Simulation summary

Within r2SCAN+rVV10, WMo3Te2Se6 (P-6m2) is found to have an electron eff. mass (ab plane) of 0.51 m0.
C<sub>6</sub>H<sub>4</sub>N<sub>2</sub>O<sub>4</sub> (P2<sub>1</sub>/c) was studied in r2SCAN+rVV10, where its electron effective mass m<sub>e</sub>* along the b direction equals 1.4 m0 and its effective electron mass in the a direction equals 3.7 m0.